[r2SCAN meta-GGA] SnGe3 (space group Cmcm): unit cell volume = 412.4 Å³, number of atoms in the cell = 16
[GGA-PBEsol] Pd5Ag (space group C2/m): unit cell volume = 178.4 Å³, number of atoms in the cell = 12